Computed values

| Crystal | Symmetry | Method | Result |
|---|---|---|---|
| KSrZrNbO₆ | P4₂/mmc | PBEsol | unit-cell volume (20 atoms) 268.2 Å³ |
| CuAlOSe | P2₁/c | r2SCAN | unit cell volume (Z = 4) 258.7 Å³; volume per atom 16.17 Å³ |